Calculations on Ti3Pt2Ga in P4/mmm with optB88-vdW yield a volume of the unit cell (Z = 1) of 93.81 Å³.